compound  symmetry  system  experiment  method  remark  result
Tl3Pb2US6  C2/m  -  -  r²SCAN+rVV10  -  average electron effective mass 6.40 m_e
Mg2SiGeO6  P1  V_Mg^{0} defect (4-fold site), 30-atom host supercell, chemical potentials taken from the elemental phases  -  rev-vdW-DF2  doubtful: it includes the strain energy of another functional's geometry  E_f 5.19 eV
MnNi12In3  P4/mmm  -  -  r2SCAN  -  bulk resistivity times mean free path along the axis where the product is largest 16.8 ×10⁻¹⁶ Ω m²; spin polarisation of the current 38 %
Ca3Pd4Si4  Immm  -  -  r2SCAN  -  ωp 4.24 eV; root mean square (RMS) electron velocity on the Fermi surface 5.77 ×10⁵ m/s; λ × ρ0 16.6 ×10⁻¹⁶ Ω m²; lowest Drude plasma frequency 3.04 eV; largest principal plasma frequency 4.99 eV; resistivity × MFP along the best axis 12.2 ×10⁻¹⁶ Ω m²
Pb4SnSe2Te3  Imm2  (010) biaxial strain, ε = +3%  -  PBEsol  -  mean atomic volume 32.8 Å³ per atom
ScZrRhCu  F-43m  (001) biaxial strain, ε = +0.75%  -  PET-OMAD-S (machine-learned potential)  -  strain energy 0.777 meV atom⁻¹; mean in-plane stress (negative in compression) 1.025 GPa
La3CuN  P4/mbm  -  -  r²SCAN+rVV10  -  density of states at the Fermi level 0.70 per eV per atom
Ti3C2N  P-3m1  +2.4% [1-100] uniaxial strain, lateral dimensions fixed  -  r2SCAN  without LO-TO splitting  ω_max(Γ) 685 cm-1
Hf2CuBi  P2_1/m  -  -  r2SCAN  -  calculated VBM–CBM gap 0.00 eV
La3Ag2Au9  Immm  -  -  r2SCAN  -  ⟨V_Bader⟩(La) 21.8 Å³; ⟨V_Bader⟩(Ag) 18.3 Å³; ⟨V_Bader⟩(Au) 22.9 Å³
bismuth tellurochloride (BiTeCl)  P6_3mc  -  -  HSE06 + spin-orbit coupling  -  intrinsic Seebeck coefficient at 600 K with DOS scattering -513 μV K⁻¹; intrinsic Seebeck coefficient at 900 K with DOS scattering -368 μV K⁻¹
Th3P4-type U3As4  I-43d  -  formation enthalpy = -720 kJ/mol (298 K)  r²SCAN+rVV10  -  formation energy from the elements -1.05 eV/atom
Cu3InRh2O6  C2/m  -  -  PET-OMAD-S (machine-learned potential)  -  mean atomic volume 12.2 Å³ per atom
TaMo6  I4/mmm  -  -  r2SCAN  -  ωp 6.23 eV; root mean square (RMS) electron velocity on the Fermi surface 7.78 ×10⁵ m/s; λ × ρ0 10.5 ×10⁻¹⁶ Ω m²; lowest Drude plasma frequency 6.02 eV; largest principal plasma frequency 6.33 eV; resistivity × MFP along the best axis 10.4 ×10⁻¹⁶ Ω m²
CsCa(CO3)F  P-62m  -  -  r²SCAN shifted to the HSE06 gap  -  index of refraction at 589 nm for light polarized perpendicular to the c-axis 1.63; refractive index at 589 nm for light polarized along c 1.53
LaIr2P2  P4/nmm  -  -  r2SCAN  -  mean atomic volume 17.0 Å³ per atom